First-principles data

With r²SCAN, we obtain for Pr3Si2S8Br in C2/c a mean atoms-in-molecules (AIM) basin volume for Pr of 19.8 Å^3, a mean atoms-in-molecules (AIM) basin volume for Si of 5.2 Å^3, a mean atoms-in-molecules (AIM) basin volume for S of 28.2 Å^3 and a mean atoms-in-molecules (AIM) basin volume for Br of 38.1 Å^3.
Calculations on C12H9ClN4Pt in C2/c with r2SCAN+rVV10 yield a mean atoms-in-molecules (AIM) basin volume for Pt of 21.6 Å^3, a mean atoms-in-molecules (AIM) basin volume for C of 10.4 Å^3, a mean atoms-in-molecules (AIM) basin volume for N of 10.4 Å^3, a mean atoms-in-molecules (AIM) basin volume for H of 6.4 Å^3 and a mean atoms-in-molecules (AIM) basin volume for Cl of 36.1 Å^3.